Simulation summary

rhombohedral Cs$_3$Dy$_3$HfS$_8$ [R-3m] was studied in HSE (remark: 4f levels left out), where its computed minimum direct band gap equals 2.73 eV, its computed band gap with SOC equals 2.66 eV and its computed direct band gap with SOC equals 2.66 eV.